Computed values

We ran optB86b-vdW on Ba2ZrSnO6 (Fm-3m, no. 225) (remark: doubtful: the cell and its end members may not have kept one structure) and found that its mixing enthalpy with respect to Pm-3m BaSnO3 and Pm-3m BaZrO3 is -27.97 meV atom⁻¹.